Computed values

tetragonal BaNbRuAs$_{2}$ (space group I$\bar{4}$m2) | r²SCAN | ε$_{1}$ at 633 nm: 4.8 | ε″(633 nm): 14
orthorhombic MgAg$_{2}$ (space group Cmcm) | r²SCAN | ε$_{1}$ at 633 nm: -15 | ε″(633 nm): 4.9
hexagonal Y$_{3}$Mg$_{3}$AuAl$_{2}$ (space group P$\bar{6}$2m) | r²SCAN | ε$_{1}$ at 633 nm: -8.4 | ε″(633 nm): 22
orthorhombic Rh$_{5}$Zn$_{6}$Ga (space group Immm) | r²SCAN | ε$_{1}$ at 633 nm: -4.6 | ε″(633 nm): 22
tetragonal Y$_{2}$MgIr$_{4}$Si$_{3}$ (space group P$\bar{4}$m2) | r²SCAN | ε$_{1}$ at 633 nm: 5.3 | ε″(633 nm): 17
cubic Mn$_{2}$PtZn (space group F$\bar{4}$3m) | r²SCAN | ε$_{1}$ at 633 nm: 0.86 | ε″(633 nm): 14
rhombohedral HfZrAuC (space group R3m) | r²SCAN | ε$_{1}$ at 633 nm: -1.7 | ε″(633 nm): 15
Y7Rh2Te2 (space group Imm2) | r²SCAN | ε$_{1}$ at 633 nm: -0.18 | ε″(633 nm): 11
tetragonal Y$_{3}$Ge$_{2}$ (space group P4/mbm) | r²SCAN | ε$_{1}$ at 633 nm: 8.8 | ε″(633 nm): 16
tetragonal LaMnSi (space group P4/nmm) | r²SCAN | ε$_{1}$ at 633 nm: 7.2 | ε″(633 nm): 19
orthorhombic SrLaIn$_{6}$ (space group Pmm2) | r²SCAN | ε$_{1}$ at 633 nm: -6.6 | ε″(633 nm): 24
tetragonal Ca$_{2}$ScAg$_{3}$ (space group P4/mmm) | r²SCAN | ε$_{1}$ at 633 nm: -7.8 | ε″(633 nm): 8.0
CaRh2Sn2 (space group P4/nmm) | r²SCAN | ε$_{1}$ at 633 nm: -7.0 | ε″(633 nm): 11
tetragonal Zr$_{6}$MnCu (space group I4/mmm) | r²SCAN | ε$_{1}$ at 633 nm: -8.8 | ε″(633 nm): 20
hexagonal Sc$_{3}$IrIn$_{3}$Sn$_{2}$ (space group P$\bar{6}$2m) | r²SCAN | ε$_{1}$ at 633 nm: 10 | ε″(633 nm): 18
InSn4 (space group Cmmm) | r²SCAN | ε$_{1}$ at 633 nm: -38 | ε″(633 nm): 31